Calculated properties

compound & symmetry & case & functional & remark & result & observed \\
\hline
CrU2N3 & Immm & - & r2SCAN & - & states at the Fermi level 0.69 per eV per atom & - \\
AlPd$_{2}$Sr & Pmmn, #59 & - & PBEsol & - & formation energy -0.7 eV/atom & - \\
NbTiN$_{2}$ & P4/mmm, #123 & dilute Ba solute & r2SCAN & it replaces Ti & heat of solution at saturation 4.97 eV; change of volume 17.2 Å³ per solute atom & - \\
Co$_{3}$CaB$_{2}$ & P6/mmm, #191 & - & HSE06 & - & density of states within about 0.4 eV of the Fermi level 0.161 states/eV per atom & - \\
quasi-skutterudite Sn$_{13}$Co$_{4}$Ca$_{3}$ & - & - & r2SCAN & - & volume 22 Å³/atom & - \\
ZnHg$_{2}$BeTe$_{4}$ & P$\bar{4}$m2, #115 & - & PBEsol & - & mean electron effective mass 0.04 m_e & - \\
CrGaS$_{3}$ & Pnma, #62 & at 600 K & r2SCAN & - & lattice thermal conductivity (a) 4.1 W/(m K); lattice thermal conductivity (b) 15 W/(m K); lattice thermal conductivity (c) 4.8 W/(m K) & - \\
Ga$_{3}$Au$_{2}$Sc$_{3}$ & Cmcm, #63 & - & r2SCAN & - & plasma frequency 3.17 eV; rms Fermi velocity 3.96 ×10⁵ m/s; resistivity times mean free path 20.7 ×10⁻¹⁶ Ω m²; lowest plasma frequency 2.54 eV; highest plasma frequency 4.00 eV; resistivity times mean free path along best axis 13.1 ×10⁻¹⁶ Ω m² & - \\
Sr(NO$_{3}$)$_{2}$ (strontium nitrate) & Pa$\bar{3}$, #205 & sodium substitutional on strontium, in equilibrium with the phases into which the crystal would decompose & r2SCAN with HSE06 band edges & further charges may be stable & formation energy with Fermi level at valence band top (charge 0) 2.50 eV; formation energy with Fermi level at valence band top (charge -1) 4.74 eV & - \\
Ti4Ru5Si & P4/mmm & - & r2SCAN & - & volume 14 Å³/atom & - \\
Y2FeCo3Si4 & C222 & - & r2SCAN & - & formation energy -0.7 eV/atom & - \\
Fm-3m Ir(110) on R-3m CuAlO2(01-12) & - & - & r2SCAN+rVV10 & this method failed a lab check: work of separation & work of separation 1.98 J/m² & - \\
MoCe$_{4}$O$_{10}$ & R$\bar{3}$m, #166 & - & r2SCAN+U shifted to the HSE06 gap & - & computed onset above band gap 0.12 eV; onset of direct absorption at 10 per μm 3.20 eV; direct absorption at 589 nm 2.3 per μm; efficiency of an ideal solar cell 0.5 μm thick by direct absorption 26.1 % & - \\
Pm-3m KMnF3(110) on Ibam SiS2(010) & - & - & r2SCAN+rVV10 with HSE06 band edges & - & valence offset (film less substrate) 0.33 eV; conduction offset (film less substrate) 1.53 eV & - \\
ilmenite-type zinc metatitanate & - & - & DD-RSH-CAM & - & computed smallest direct gap 6.017 eV & band gap 3.1 eV \\
Ga$_{3}$InSb$_{3}$As & Pmn2$_{1}$, #31 & - & r2SCAN+rVV10 & - & shear modulus 33 GPa; Young's modulus 82 GPa & - \\
KCrZrS4 & Pm & - & r2SCAN & - & elastic constant (C11) 95.5 GPa; elastic constant (C12) 22.7 GPa; elastic constant (C13) 12.9 GPa; elastic constant (C22) 115 GPa; elastic constant (C23) 14.2 GPa; elastic constant (C33) 51.0 GPa & - \\
Ga$_{6}$ScAs$_{7}$ & R3m, #160 & - & PET-OMat-S+D3(BJ) (machine-learned potential) & - & formation energy -0.3 eV/atom & - \\
Na3YNp2Se6 & C2/m & - & HSE06 & - & computed least direct gap 1.82 eV & - \\
monoclinic hafnium oxide & P2$_{1}$/c, #14 & defect pair of a magnesium substitutional on hafnium and a tungsten substitutional on hafnium & HSE06 & the host may rearrange around Mg_Hf–W_Hf(+2) & transition level above valence band (+2/0) 0.88 eV; transition level below conduction band (+2/0) 4.81 eV & - \\
ScSr$_{2}$As$_{2}$ & Ibam, #72 & - & r2SCAN+rVV10 & - & nearest neighbours (Sc–As) 2.70 Å; nearest neighbours (Sr–As) 3.09 Å & - \\
half-Heusler AlLiGe & - & germanium vacancy defect & r2SCAN with HSE06 band edges & further charges may be stable & transition level above valence band (+1/0) 0.21 eV; transition level below conduction band (+1/0) 0.20 eV & - \\
Ti$_{2}$In$_{2}$O$_{7}$ & C2/m, #12 & fluorine substitutional on oxygen, site 2c at 0 0 0.5 & r2SCAN with HSE06 band edges & further charges may be stable & zero phonon line (hole capture at charge 0) 3.89 eV; relaxation energy (hole capture at charge 0) 0.85 eV; mean phonon energy (hole capture at charge 0) 82 meV; lower bound on the Huang Rhys factor (hole capture at charge 0) 10.4; classical barrier to nonradiative capture (hole capture at charge 0) 2.73 eV; emission peak if radiative (hole capture at charge 0) 3.04 eV & - \\
Rb4H2S & I41/amd & - & r2SCAN+rVV10 & - & nearest neighbours (Rb–H) 2.96 Å; nearest neighbours (Rb–S) 3.20 Å & - \\